PBE+D3 predicts that P2O2F4 [P21/m] has a unit-cell volume of 265.1 Å³ and a number of formula units Z of 2.
GGA-PBEsol gives NaAg4Sn2 [R-3m] a cell volume V (hexagonal axes) of 450.0 Å³, a number of formula units Z of 3 and a volume per atom of 21.43 Å³.
HSE gives CdZn3Se2STe [Cm] a cell volume of 401.5 Å³ and a number of formula units Z of 2.
r²SCAN predicts that Sr3Pd4Zn2 [C2/m] has a unit cell volume of 414.4 Å³, a number of formula units Z of 2 and a volume per atom of 23.02 Å³.
PBE+D3(BJ) gives HfSnS4 [C2/m] a cell volume V (24 atoms) of 534.1 Å³.
r²SCAN gives CdSe (cadmium(II) selenide) [P42/mnm] a cell volume V of 243.2 Å³, a number of atoms in the cell of 8 and a volume per atom of 30.39 Å³.
GGA-PBEsol gives InGeP [P63mc] a unit cell volume of 126.2 Å³ and a number of formula units Z of 2.
r²SCAN gives ZrNi4Sb [F-43m] a conventional cell volume (24 atoms) of 326.2 Å³ and a volume per atom of 13.59 Å³.